Calculated properties

Ta2Cr3C2N3 in P3m1 / PBEsol / unit cell volume: 91.90 Å³ / number of formula units Z: 1 / volume per atom: 9.190 Å³
Sb₄GaP₄As in Imm2, #44 / PET-OMat-S (machine-learned potential) / cell volume V (20 atoms): 551.7 Å³ / volume per atom: 27.58 Å³